Computed values

monoclinic Na10Cu5Ti4GeO20 (C2/m) / HSE06, on the structure from r2SCAN+U, of the electrons alone, at long wavelengths / refractive index: 1.986 / birefringence: 0.426